Simulation summary

When N4Sc3Ta (space group P63/mmc, No. 194) is calculated with phonons alone in PBEsol, at 300 K, the electron MFP at 300 K is 31.2 nm.